Compound  Space group  Case  Functional  Result
Li2Mg3Be12SiN12  No. 162  -  HSE06 hybrid DFT  calculated band gap 5.2 eV
2H-CuFeO2  -  -  r2SCAN+U and HSE06  electronic permittivity 6.19; ionic permittivity 7.40; refractive index 2.49; birefringence 0.203; reflectance below the gap 0.182; electronic polarisability 6.91 Å³ per formula unit
Tl3B3S10  P-1  (101) surface, ending in Tl over 2 Tl, from the bulk band edges  HSE06 hybrid DFT  surface ionization energy 5.5 eV
InGaZnO4  No. 160  -1.5% uniaxial strain along [11-20]  optPBE-vdW  energy relative to the unstrained cell 1.309 meV/atom; uniaxial stress, positive in tension -2.324 GPa
Pt2HfAl  No. 194  -  r2SCAN meta-GGA  states at Fermi level with spin-orbit coupling 0.39 per eV per atom; cohesive energy with spin-orbit coupling 6.20 eV/atom
Fe4Co5Ge  C2/m  (310) surface  r2SCAN meta-GGA  surface energy 2.5 J/m²
NaLiZnTe2  No. 156  -  HSE06 hybrid DFT  mean electron mass 0.14 electron masses
Zr2Co2Ni  No. 71  -  r2SCAN meta-GGA  nearest neighbours (Co–Co) 2.24 Å; nearest neighbours (Co–Ni) 2.45 Å; nearest neighbours (Zr–Co) 2.57 Å